When monoclinic BiClF₂ [P2₁/m] is calculated with r2SCAN+rVV10, the mass per unit volume is 6.89 g/cm^3, the signed distance to the hull of all other phases (positive above) is 6 meV/atom and the atomization energy per atom is 3.59 eV atom⁻¹.

When hexagonal ScAgGe [P-62m] is calculated with r²SCAN, the average phonon frequency ⟨ω⟩ is 155 cm^-1, the Debye temperature from the mean lattice vibrational frequency is 297 K, the maximum phonon gap is 0 cm^-1, the phonon zero-point energy E_ZP is 28.8 meV/atom and the isochoric specific heat capacity (298 K) is 0.315 J/(g K).

When hexagonal Ta₅CN₄ [P-6m2] is calculated with HISS, the average DOS within approximately ±0.4 eV of the Fermi level is 0.200 states/eV per atom, the shear modulus (VRH average) is 277.0 GPa, the VRH-averaged elastic modulus E is 666.9 GPa, the elastic constant C11 is 737.8 GPa, the elastic constant C12 is 207.7 GPa and the elastic constant C13 is 134.7 GPa.

When N substituting for Se (site 3 of 5) in NbW3Se5Te3 [P3m1] (1 in 15) is calculated with r²SCAN, the average DOS within approximately ±0.4 eV of the Fermi level is 0.319 states/eV per atom.